First-principles data

Calculations on Al3 Cu1 Hf3 Ir2 in P-62m, #189 with r²SCAN yield a maximum ρλ over the transport axes of 149 ×10⁻¹⁶ Ω m².

With r²SCAN, we obtain for Ga4 Ir2 Sc1 Y1 in Amm2, #38 a maximum ρλ over the transport axes of 14.5 ×10⁻¹⁶ Ω m².

With r²SCAN, we obtain for C3 Te2 Y6 in C2/m, #12 a maximum ρλ over the transport axes of 99.4 ×10⁻¹⁶ Ω m² and a current spin polarization of 18 %.

Calculations on As2 Ge1 La4 S1 in P2/m, #10 with r²SCAN+rVV10 yield a maximum ρλ over the transport axes of 126 ×10⁻¹⁶ Ω m².

With r²SCAN+rVV10, we obtain for Au1 Ba2 Te3 in Cmcm, #63 a maximum ρλ over the transport axes of 132 ×10⁻¹⁶ Ω m².

Calculations on Ga1 Ir2 Ni8 in C2/m, #12 with r²SCAN yield a maximum ρλ over the transport axes of 15.5 ×10⁻¹⁶ Ω m² and a current spin polarization of 37 %.

Calculations on Nb2 Ru1 V1 in P4/mmm, #123 with r²SCAN yield a maximum ρλ over the transport axes of 11.3 ×10⁻¹⁶ Ω m².

Calculations on Au3 In4 Sr2 Zn1 in P-4m2, #115 with r²SCAN yield a maximum ρλ over the transport axes of 19.8 ×10⁻¹⁶ Ω m².

With r²SCAN+U, we obtain for Cr1 O4 Rh1 in Cmmm, #65 a maximum ρλ over the transport axes of 34.1 ×10⁻¹⁶ Ω m² and a current spin polarization of 71 %.

Calculations on O1 P2 Zr6 in C2/m, #12 with r²SCAN yield a maximum ρλ over the transport axes of 43.5 ×10⁻¹⁶ Ω m².

Calculations on Ca2 Ga3 Mn1 Pt4 in P-4m2, #115 with r²SCAN yield a maximum ρλ over the transport axes of 35.7 ×10⁻¹⁶ Ω m².

Calculations on C2 In3 La9 in P-3m1, #164 with r²SCAN yield a maximum ρλ over the transport axes of 44.6 ×10⁻¹⁶ Ω m² and a current spin polarization of -4 %.

With r²SCAN, we obtain for Ca2 Mg1 Sn1 in P4/mmm, #123 a maximum ρλ over the transport axes of 53.8 ×10⁻¹⁶ Ω m².

With r²SCAN, we obtain for Au2 S1 Y6 in P21/c, #14 a maximum ρλ over the transport axes of 58.8 ×10⁻¹⁶ Ω m² and a current spin polarization of -25 %.

With r²SCAN, we obtain for HfZrAs2S2 in Imm2 a maximum ρλ over the transport axes of 206 ×10⁻¹⁶ Ω m².

With r²SCAN, we obtain for Ca2Au3GaAl4 in P-4m2 a maximum ρλ over the transport axes of 22.9 ×10⁻¹⁶ Ω m².